Computed values

With MACE-MPA-0 (machine-learned potential), we obtain for the Fe-Pt-Ni compound FePt<sub>4</sub>Ni<sub>7</sub> (space group P-1, triclinic) a volume of the conventional unit cell (12 atoms) of 152.9 Å³.
Calculations on the Ag-Au compound AgAu (space group Pmma, orthorhombic) with r2SCAN yield a unit cell volume of 69.69 Å³ and a number of atoms in the cell of 4.
With BEEF-vdW, we obtain for Li4Sr4As3P (space group Pm) a cell volume V of 277.9 Å³ and a number of formula units Z of 1.
With r2SCAN, we obtain for Li<sub>12</sub>Mo<sub>5</sub>O<sub>17</sub> (lithium molybdenum oxide) (space group P-1, triclinic) a cell volume of 602.5 Å³ and a number of atoms in the cell of 68.
Calculations on C<sub>6</sub>H<sub>10</sub>N<sub>22</sub>O<sub>4</sub> (space group P-1, triclinic) with HSE06+D3(BJ) yield a conventional cell volume of 427.4 Å³, a number of formula units Z of 1 and a volume per atom of 10.18 Å³.
With r2SCAN, we obtain for CaH2B2O5 (space group I-42m) a unit cell volume (Z = 4) of 373.6 Å³.
Calculations on AlPS<sub>4</sub> (space group I-4, tetragonal) with PBEsol yield a conventional cell volume (Z = 2) of 263.0 Å³ and a volume per atom of 21.92 Å³.
With PET-OMat-S (machine-learned potential), we obtain for VCoAs (vanadium cobalt arsenide) (space group Pnma, orthorhombic) a volume of the conventional unit cell (12 atoms) of 153.8 Å³.
With r2SCAN+rVV10, we obtain for TlHg<sub>2</sub>InTe<sub>4</sub> (thallium mercury indium telluride) (space group I-42m, tetragonal) a unit cell volume of 536.5 Å³ and a number of formula units Z of 2.
Calculations on Pb<sub>6</sub>Se<sub>5</sub>Te (space group P-3m1, trigonal) with PET-OMAD-S (machine-learned potential) yield a volume of the unit cell of 350.7 Å³, a number of formula units Z of 1 and a volume per atom of 29.23 Å³.
Calculations on the Sc-Cu-Ag compound ScCuAg<sub>4</sub> (space group R3m, rhombohedral) with PBEsol yield a volume of the unit cell (hexagonal axes, 18 atoms) of 304.3 Å³ and a volume per atom of 16.91 Å³.
With Stillinger-Weber (force field), we obtain for wurtzite HgTe a cell volume V of 134.8 Å³, a number of formula units Z of 2 and a volume per atom of 33.70 Å³.
With PBEsol, we obtain for alpha-PbO<sub>2</sub> (space group Pbcn, orthorhombic) a unit-cell volume of 164.8 Å³ and a number of formula units Z of 4.
With PET-OMat-S (machine-learned potential), we obtain for Ba2Al7Si (space group P-4m2) a unit cell volume (10 atoms) of 234.5 Å³.
Calculations on B11 TiAu (space group P4/nmm, tetragonal) with rMS-RPBEl yield a unit-cell volume (Z = 2) of 67.05 Å³.
Calculations on Al5P2AsSb2 (space group I-4m2) with GAM yield a unit cell volume of 498.2 Å³ and a number of atoms in the cell of 20.
Calculations on stishovite (SiO<sub>2</sub>) (space group P4<sub>2</sub>/mnm, tetragonal) with r2SCAN yield a unit cell volume of 46.73 Å³ and a number of formula units Z of 2.
Calculations on MnV5B8 (space group C2) with SevenNet-0 (machine-learned potential) yield a conventional cell volume of 234.9 Å³ and a number of atoms in the cell of 28.
With PBEsol, we obtain for Ag<sub>2</sub>HgSnS<sub>3</sub>Se (space group Pm, monoclinic) a unit-cell volume (Z = 2) of 401.6 Å³.
Calculations on Ba<sub>2</sub>CdF<sub>6</sub> (barium cadmium fluoride) (space group I4/mmm, tetragonal) with r2SCAN yield a cell volume of 298.9 Å³ and a number of atoms in the cell of 18.
With r2SCAN, we obtain for MnFe<sub>5</sub>B<sub>3</sub> (manganese iron boride) (space group P4/mbm, tetragonal) a cell volume (36 atoms) of 334.8 Å³.
With r2SCAN, we obtain for Heusler ScNi<sub>2</sub>Sn a unit cell volume of 240.3 Å³ and a number of formula units Z of 4.
Calculations on B<sub>4</sub>P<sub>2</sub>O<sub>11</sub> (space group Cm, monoclinic) with r2SCAN yield a cell volume (34 atoms) of 508.6 Å³ and a volume per atom of 14.96 Å³.
With r2SCAN, we obtain for Sc<sub>8</sub>C<sub>3</sub>N (space group R-3m, rhombohedral) a cell volume (hexagonal axes) of 618.5 Å³ and a number of formula units Z of 3.
Calculations on HoCu4Cd (space group F-43m) with r2SCAN yield a unit cell volume of 361.4 Å³ and a number of atoms in the cell of 24.
With r2SCAN, we obtain for GdPt5Al2 (space group I4/mmm) a unit cell volume of 255.1 Å³ and a number of atoms in the cell of 16.
With PBEsol, we obtain for TiSi (titanium silicide) (space group Cmmm, orthorhombic) a unit cell volume (Z = 2) of 56.61 Å³.
Calculations on In<sub>6</sub>AlAs<sub>5</sub>Sb<sub>2</sub> (space group R3m, rhombohedral) with r2SCAN yield a unit cell volume (hexagonal axes, Z = 3) of 1240 Å³.
With r2SCAN+SOC, we obtain for LaZrGe (lanthanum zirconium germanide) (space group Fmmm, orthorhombic) a cell volume V of 611.8 Å³ and a number of formula units Z of 8.
With r2SCAN-L, we obtain for the Mg-Sc-Os compound Mg<sub>3</sub>Sc<sub>2</sub>Os (space group P4/mmm, tetragonal) a volume of the conventional unit cell (6 atoms) of 124.1 Å³.
With MEAM (force field), we obtain for the Mn-Fe-Ni compound MnFe<sub>2</sub>Ni<sub>9</sub> (space group Cmmm, orthorhombic) a volume of the unit cell of 270.2 Å³, a number of formula units Z of 2 and a volume per atom of 11.26 Å³.
Calculations on MgCa3O4 (space group P-43m) with PBEsol yield a unit cell volume (Z = 1) of 127.0 Å³.